DFT results

CdMgO2 in Cm, praseodymium-for-cadmium substitution, site 2a at 0.51 0 0.51
functional: r2SCAN with HSE06 band edges
remark: further charges may be stable; 4f levels left out
(+1/0) charge transition level above the VBM: 2.36 eV
(+1/0) charge transition level below the CBM: 0.06 eV

samarium orthoborate in P-1, vacancy on the oxygen sublattice, site 2i at 0.03 0.03 0.77
functional: DD-RSH-CAM
remark: further charges may be stable; 4f levels left out
(+2/0) charge transition level above the VBM: 5.42 eV
(+2/0) charge transition level below the CBM: 3.39 eV
(0/−1) charge transition level above the VBM: 7.04 eV
(0/−1) charge transition level below the CBM: 1.77 eV
(−1/−2) charge transition level above the VBM: 7.15 eV
(−1/−2) charge transition level below the CBM: 1.66 eV

Rb2OHBr in P2_1/m, vacancy on the bromine sublattice
functional: hybrid DFT (HSE06)
(+1/0) charge transition level above the VBM: 4.00 eV
(+1/0) charge transition level below the CBM: 1.05 eV

silicon(IV) selenide in I-42d, silicon-on-selenium antisite defect
functional: hybrid DFT (HSE06)
(+2/+1) charge transition level above the VBM: 0.60 eV
(+2/+1) charge transition level below the CBM: 2.67 eV
(+1/0) charge transition level above the VBM: 0.85 eV
(+1/0) charge transition level below the CBM: 2.43 eV
(0/−1) charge transition level above the VBM: 1.92 eV
(0/−1) charge transition level below the CBM: 1.36 eV

AlCdSbS in R3m, nickel-for-aluminum substitution
functional: hybrid DFT (HSE06)
(0/−1) charge transition level above the VBM: 0.38 eV
(0/−1) charge transition level below the CBM: 0.67 eV

molybdenite (molybdenum(IV) sulfide) in P6_3/mmc, indium-for-molybdenum substitution
functional: r2SCAN+rVV10 with HSE06 band edges
remark: further charges may be stable
(0/−1) charge transition level above the VBM: 0.43 eV
(0/−1) charge transition level below the CBM: 1.04 eV

lead zirconate titanate 50/50 in R3m, tungsten-for-titanium substitution
functional: hybrid DFT (HSE06)
(+2/+1) charge transition level above the VBM: 2.84 eV
(+2/+1) charge transition level below the CBM: 1.07 eV

9R perovskite barium metasilicate, vacancy on the silicon sublattice, site 6c at 0 0 0.38
functional: r2SCAN with HSE06 band edges
(−3/−4) charge transition level above the VBM: 1.67 eV
(−3/−4) charge transition level below the CBM: 3.64 eV

RbAgSe4 in P212121, P on Se's site, site 4a at 0.14 0.36 0.82
functional: hybrid DFT (HSE06)
(+1/0) charge transition level above the VBM: 0.62 eV
(+1/0) charge transition level below the CBM: 1.32 eV
(0/−1) charge transition level above the VBM: 1.11 eV
(0/−1) charge transition level below the CBM: 0.84 eV

indium gallium zinc oxide in P2/m, defect pair of a magnesium-for-zinc substitution and a vacancy on the gallium sublattice, an ordered alloy
functional: PBE0
remark: the host may rearrange around Mg_Zn–v_Ga(0)
(0/−3) charge transition level above the VBM: 2.05 eV

sulvanite-type copper tantalum sulfide in P-43m, tantalum self-interstitial
functional: hybrid DFT (HSE06)
(+3/+2) charge transition level above the VBM: 0.13 eV
(+3/+2) charge transition level below the CBM: 2.79 eV
(+2/+1) charge transition level above the VBM: 0.89 eV
(+2/+1) charge transition level below the CBM: 2.03 eV
(+1/0) charge transition level above the VBM: 2.03 eV
(+1/0) charge transition level below the CBM: 0.89 eV

In2Mg2Se5 in P-3m1, indium self-interstitial
functional: r2SCAN+rVV10 with HSE06 band edges
(+3/+1) charge transition level above the VBM: 0.92 eV
(+3/+1) charge transition level below the CBM: 0.53 eV
(+1/0) charge transition level above the VBM: 1.43 eV
(+1/0) charge transition level below the CBM: 0.01 eV

Sb4(P2Se6)3 in P21/c, interstitial H
functional: hybrid DFT (HSE06)
(+1/−1) charge transition level above the VBM: 1.33 eV
(+1/−1) charge transition level below the CBM: 0.74 eV

w-aluminium nitride, defect pair of a germanium-for-aluminum substitution and a zirconium-for-aluminum substitution
functional: hybrid DFT (HSE06)
remark: the host may rearrange around Ge_Al–Zr_Al(-2)
(−1/−2) charge transition level above the VBM: 5.27 eV
(−1/−2) charge transition level below the CBM: 0.33 eV

wurtzite ZnO in P63mc, interstitial Mg
functional: hybrid DFT (HSE06)
remark: further charges may be stable
(+2/+1) charge transition level above the VBM: 2.40 eV
(+2/+1) charge transition level below the CBM: 0.13 eV
(+1/0) charge transition level below the CBM: 0.03 eV

Mo2ZnO7 in P2_1, lithium-for-zinc substitution
functional: r2SCAN with HSE06 band edges
(+1/0) charge transition level above the VBM: 1.11 eV
(+1/0) charge transition level below the CBM: 3.74 eV
(0/−1) charge transition level above the VBM: 1.26 eV
(0/−1) charge transition level below the CBM: 3.59 eV

C7H10Al3FNO12P3 in P-1, vacancy on the phosphorus sublattice, site 2i at 0.35 0.83 0.86
functional: r2SCAN+rVV10 with HSE06 band edges
(+2/+1) charge transition level above the VBM: 0.84 eV
(+2/+1) charge transition level below the CBM: 4.35 eV
(+1/0) charge transition level above the VBM: 2.55 eV
(+1/0) charge transition level below the CBM: 2.63 eV
(0/−1) charge transition level above the VBM: 3.57 eV
(0/−1) charge transition level below the CBM: 1.62 eV

Ge(SO3)2 in P21/c, interstitial O
functional: DD-RSH-CAM
remark: further charges may be stable
(0/−2) charge transition level above the VBM: 7.09 eV
(0/−2) charge transition level below the CBM: 0.19 eV

SnBe2SiAs4 in I-4, vacancy on the tin sublattice
functional: r2SCAN with HSE06 band edges
remark: further charges may be stable
(+1/0) charge transition level above the VBM: 0.48 eV
(+1/0) charge transition level below the CBM: 0.83 eV
(0/−2) charge transition level above the VBM: 1.09 eV
(0/−2) charge transition level below the CBM: 0.23 eV
(−2/−3) charge transition level above the VBM: 1.28 eV
(−2/−3) charge transition level below the CBM: 0.03 eV

ScY3O6 in Ia-3, magnesium-for-scandium substitution
functional: DD-RSH-CAM
(+1/−1) charge transition level above the VBM: 1.84 eV
(+1/−1) charge transition level below the CBM: 4.89 eV

Ag2GeTeS2 in Imm2, tellurium-on-germanium antisite defect
functional: r2SCAN+rVV10 with HSE06 band edges
(+1/0) charge transition level above the VBM: 0.04 eV
(+1/0) charge transition level below the CBM: 0.95 eV

Sc2SrF8 in C2/m, vacancy on the fluorine sublattice, site 4i at 0.39 0 0.22
functional: hybrid DFT (HSE06)
(+1/0) charge transition level above the VBM: 7.31 eV
(+1/0) charge transition level below the CBM: 0.79 eV
(0/−1) charge transition level above the VBM: 8.07 eV
(0/−1) charge transition level below the CBM: 0.03 eV

monoclinic hafnium dioxide in P2_1/c, defect pair of a lutetium-for-hafnium substitution and a copper interstitial defect
functional: hybrid DFT (HSE06)
(+2/+1) charge transition level above the VBM: 0.85 eV
(+2/+1) charge transition level below the CBM: 4.83 eV
(+1/0) charge transition level above the VBM: 2.68 eV
(+1/0) charge transition level below the CBM: 3.01 eV
(0/−2) charge transition level above the VBM: 5.02 eV
(0/−2) charge transition level below the CBM: 0.66 eV

ZnCd4Se5 in R3m, aluminum-for-zinc substitution
functional: r2SCAN+rVV10 with HSE06 band edges
(+1/0) charge transition level above the VBM: 1.55 eV
(+1/0) charge transition level below the CBM: 0.02 eV

Y2CaS4 in Pnma, sulfur self-interstitial
functional: r2SCAN with HSE06 band edges
remark: further charges may be stable
(0/−2) charge transition level above the VBM: 2.17 eV
(0/−2) charge transition level below the CBM: 0.30 eV

Al2Cs3Sb3 in P2_1/m, aluminum-on-antimony antisite defect, site 2e at 0.32 0.25 0.46
functional: hybrid DFT (HSE06)
(+2/+1) charge transition level above the VBM: 0.33 eV
(+2/+1) charge transition level below the CBM: 0.93 eV
(+1/0) charge transition level above the VBM: 0.44 eV
(+1/0) charge transition level below the CBM: 0.81 eV
(0/−1) charge transition level above the VBM: 1.09 eV
(0/−1) charge transition level below the CBM: 0.17 eV

Hf3O3N2 in Cmcm, vacancy on the oxygen sublattice, site 8f at 0 0.04 0.12
functional: DD-RSH-CAM
remark: further charges may be stable
(+2/+1) charge transition level above the VBM: 2.79 eV
(+2/+1) charge transition level below the CBM: 2.63 eV
(+1/0) charge transition level above the VBM: 3.43 eV
(+1/0) charge transition level below the CBM: 1.99 eV
(0/−1) charge transition level above the VBM: 4.84 eV
(0/−1) charge transition level below the CBM: 0.58 eV

BaSi7P10 in P1, hydrogen interstitial defect
functional: DD-RSH-CAM
(+1/0) charge transition level above the VBM: 1.35 eV
(+1/0) charge transition level below the CBM: 0.03 eV

C13H11ClCuN3 in Cmc2_1, vacancy on the copper sublattice
functional: hybrid DFT (HSE06)
(0/−1) charge transition level above the VBM: 0.92 eV
(0/−1) charge transition level below the CBM: 1.55 eV

triclinic W2La2O9, lanthanum self-interstitial
functional: r2SCAN with HSE06 band edges
(+3/+2) charge transition level above the VBM: 3.47 eV
(+3/+2) charge transition level below the CBM: 1.01 eV

elemental silicon-I, defect pair of a substitutional boron dopant and a substitutional zinc dopant
functional: hybrid DFT (HSE06)
remark: at or just beyond a band edge in HSE06
(+1/0) charge transition level above the VBM: -0.07 eV
(+1/0) charge transition level below the CBM: 1.21 eV
(−2/−3) charge transition level above the VBM: 1.22 eV
(−2/−3) charge transition level below the CBM: -0.08 eV

NaYRuH6 in F-43m, interstitial H
functional: hybrid DFT (HSE06)
(+1/−1) charge transition level above the VBM: 3.31 eV
(+1/−1) charge transition level below the CBM: 0.63 eV